Within DFT (r2SCAN), MnPd3Pt (Cmcm) is found to have a calculated SOC-corrected band gap of 0.00 eV. MnYbGe (#189) was studied in DFT (r2SCAN), where its calculated SOC-corrected band gap equals 0.00 eV. CuGeAsTe (#160) was studied in r2SCAN+rVV10, where its calculated SOC-corrected band gap equals 0.00 eV. Within DFT (r2SCAN), FeW2 (#140) is found to have a calculated SOC-corrected band gap of 0.00 eV. BiAg2Y5 (#140) was studied in DFT (r2SCAN), where its calculated SOC-corrected band gap equals 0.00 eV. Within DFT (r2SCAN), Ta2BC (#63) is found to have a calculated SOC-corrected band gap of 0.00 eV. Within hybrid DFT (HSE06), TiTh7Ba24S56 (#38) is found to have a calculated SOC-corrected band gap of 2.64 eV. Within hybrid DFT (HSE06), a configurationally random alloy of ScxY1−xAlO3 (x = 0.125) (#62) is found to have a calculated SOC-corrected band gap of 6.64 eV.